Q: What does r2SCAN with HSE06 band edges give for a Pm-on-Ca substitution in orthorhombic Ca2O4Zr in Pbam (remark: further charges may be stable)?
A: The unpaired electrons outside 4f shells (charge +1) is 0.00 and the unpaired electrons outside 4f shells (charge 0) is 1.

Task: estimate the r2SCAN+rVV10 with HSE06 band edges result for a Gd-on-Hf substitution in rhombohedral hafnium(IV) sulfide in R-3m.
Answer: unpaired electrons outside 4f shells (charge +2) 1, unpaired electrons outside 4f shells (charge +1) 0.00 and unpaired electrons outside 4f shells (charge -1) 0.00

Q: What does r2SCAN with HSE06 band edges give for a Mg-on-Pr substitution in triclinic B2MoO9Pr2 in P-1 (site 2i at 0.13 0.42 0.31)?
A: The unpaired electrons outside 4f shells (charge 0) is 1 and the unpaired electrons outside 4f shells (charge -1) is 0.00.

Task: estimate the r2SCAN with HSE06 band edges result for Pm on Ba's site in BaWO4 in P21/c (site 4e at 0.5 0.56 0.85) (remark: further charges may be stable).
Answer: unpaired electrons outside 4f shells (charge +1) 0.00 and unpaired electrons outside 4f shells (charge 0) 1